At the DFT-r2SCAN level, TaW$_{2}$B (space group Cmcm) (remark: metallic, and in good metals electrons carry most of the heat) shows a Debye-averaged speed of sound of 3.68 km/s, a maximum sound velocity over all directions of 5.83 km/s, a minimum sound velocity over all directions of 3.16 km/s, a Z$_{ac}$ (polycrystalline) of 98.2 MRayl and a κ$_{min}$ (Cahill, 300 K) of 1.05 W/(m·K). According to DFT-r2SCAN, Cs$_{2}$AlP$_{3}$O$_{10}$ (space group P2$_{1}$/c) has a 44 component of the elastic stiffness tensor in Voigt notation of 20.2 GPa, a 55 component of the elastic stiffness tensor in Voigt notation of 23.4 GPa, a 66 component of the elastic stiffness tensor in Voigt notation of 15.1 GPa, a 15 component of the elastic stiffness tensor in Voigt notation of -3.8 GPa, a 25 component of the elastic stiffness tensor in Voigt notation of -10.9 GPa and a 35 component of the elastic stiffness tensor in Voigt notation of -2.5 GPa. According to DFT-r2SCAN, ordered Sc$_{0.125}$Al$_{0.875}$N (space group Cm) has an electric field gradient V$_{zz}$ at Sc of 1.76 ×10²¹ V/m², a η of the EFG at Sc of 0.25, an abs(C$_{Q}$) for Sc of 9.35 MHz and a highest nuclear quadrupole resonance frequency of scandium of 1.99 MHz. At the r²SCAN+U level, KZnCrF$_{6}$ (space group P$\bar{3}$1c) (evaluated at temperature T = 300 K) shows a phonon frequency at 50% of cumulative κ$_{lat}$ (grain size 100 nm) of 59 cm-1 and a phonon frequency at 90% of cumulative κ$_{lat}$ (grain size 100 nm) of 191 cm-1.